Simulation summary

crystal	space group	theory	bulk resistivity at room temperature [uOhm cm]
Mg2PtPd	I4/mmm	PBEsol	2.9
cubic BiPdMg	F-43m	r²SCAN	11.0